compound & symmetry & theory & result \\
\hline
orthorhombic RhYGe$_2$ & Immm, no. 71 & r²SCAN & unit cell volume (Z = 8) 601.9 Å³ \\
triclinic Cu$_3$Ac$_4$TeO$_{12}$ & P$\bar{1}$, no. 2 & r²SCAN & volume of the conventional unit cell 263.2 Å³; number of formula units Z 1 \\
triclinic ordered Sn$_{0.5}$Ge$_{0.5}$S$_{1.5}$Se$_{0.5}$ & P1, no. 1 & GGA-PBEsol & cell volume V 158.6 Å³; number of atoms in the cell 6 \\
γ-SnF2 & P41212 & GGA-PBEsol & cell volume V 208.6 Å³; number of formula units Z 4; volume per atom 17.38 Å³ \\
orthorhombic Zr$_3$O$_3$N$_2$ & Cmcm, no. 63 & r2SCANh & unit cell volume (Z = 4) 456.0 Å³ \\
delafossite CoAgO$_2$ & R$\bar{3}$m, no. 166 & MACE-MPA-0+D3(BJ) (machine-learned potential) & cell volume V (hexagonal axes, Z = 3) 128.6 Å³ \\
tetragonal AuPtZn$_2$Ba & I4mm, no. 107 & optB88-vdW & cell volume 223.8 Å³; number of atoms in the cell 10 \\
monoclinic Se$_2$I & C2/m, no. 12 & rev-vdW-DF2 & conventional cell volume 376.6 Å³; number of formula units Z 4 \\
tetragonal AlZn$_3$ & I4/mmm, no. 139 & HSE & cell volume 125.3 Å³; number of atoms in the cell 8 \\
Hf2TaV3N6 & R32 & SevenNet-l3i5 (machine-learned potential) & volume of the conventional unit cell (hexagonal axes) 365.7 Å³; number of formula units Z 3 \\
hexagonal SrRbBO$_3$ & P6$_3$/mmc, no. 194 & r²SCAN & unit cell volume (12 atoms) 187.8 Å³ \\
hexagonal SnIrLa & P$\bar{6}$2m, no. 189 & r²SCAN & cell volume V 207.5 Å³; number of atoms in the cell 9; volume per atom 23.06 Å³ \\
LiCu2Ge & Fm-3m & PET-OMAD-S (machine-learned potential) & volume of the conventional unit cell 195.5 Å³; number of formula units Z 4 \\
MgSi2 & R-3m & HSE & cell volume V (hexagonal axes, Z = 3) 172.4 Å³; volume per atom 19.15 Å³ \\
arsenopyrite-type FeAsTe & - & LDA+U & volume of the unit cell (12 atoms) 206.0 Å³ \\
orthorhombic V$_2$O$_5$ & Cmmm, no. 65 & GGA-PBEsol & cell volume (14 atoms) 158.2 Å³; volume per atom 11.30 Å³ \\
orthorhombic NiCN$_2$ & Cmcm, no. 63 & r²SCAN & volume of the unit cell (16 atoms) 156.6 Å³ \\
rhombohedral ordered Mg$_{0.25}$Cd$_{0.5}$Zn$_{0.25}$Se & R3m, no. 160 & GGA-PBEsol & conventional cell volume (hexagonal axes, 24 atoms) 627.6 Å³ \\
orthorhombic TaTi$_2$C$_3$ & Immm, no. 71 & r²SCAN & conventional cell volume (12 atoms) 125.8 Å³ \\
K2PtS2 & Immm & MACE-MPA-0+D3(BJ) (machine-learned potential) & unit-cell volume 234.0 Å³; number of formula units Z 2 \\
trigonal ordered Sc$_{0.8}$Al$_{0.2}$N & P3m1, no. 156 & r²SCAN & cell volume (80 atoms) 897.6 Å³ \\
triclinic PbO$_2$ & P$\bar{1}$, no. 2 & GGA-PBEsol & unit cell volume 791.5 Å³; number of atoms in the cell 51 \\
rhombohedral VTa$_2$N$_3$ & R32, no. 155 & SevenNet-l3i5 (machine-learned potential) & unit cell volume (hexagonal axes) 186.7 Å³; number of atoms in the cell 18 \\
orthorhombic Ni$_4$CuRh$_3$ & Cmmm, no. 65 & SevenNet-l3i5 (machine-learned potential) & conventional cell volume (Z = 2) 196.7 Å³ \\
monoclinic Ga$_2$F$_3$ & C2/m, no. 12 & GGA-PBEsol & unit-cell volume 284.7 Å³; number of atoms in the cell 20 \\
ZrNbAs & Pnma & r²SCAN & volume of the unit cell 219.2 Å³; number of atoms in the cell 12; volume per atom 18.27 Å³ \\
trigonal ordered Ge$_{0.5}$Si$_{0.5}$O$_2$ & P321, no. 150 & rigid-ion Morse (force field) & cell volume V 218.0 Å³; number of atoms in the cell 12 \\
tetragonal TiPbO$_3$ & P4mm, no. 99 & AM05 & unit cell volume 62.59 Å³; number of atoms in the cell 5 \\
trigonal ordered In$_{0.5}$Ga$_{0.25}$Al$_{0.25}$As & P3m1, no. 156 & WC & unit cell volume (8 atoms) 207.9 Å³ \\
rhombohedral AuBa$_2$O$_2$I & R$\bar{3}$m, no. 166 & MACE-MPA-0 (machine-learned potential) & unit-cell volume (hexagonal axes) 538.3 Å³; number of atoms in the cell 18 \\
CaNiUS3 & Cmcm & r²SCAN & cell volume V (Z = 4) 486.2 Å³; volume per atom 20.26 Å³ \\
monoclinic Al$_6$Pt & C2/m, no. 12 & r2SCAN+SOC & unit cell volume 215.4 Å³; number of formula units Z 2; volume per atom 15.39 Å³ \\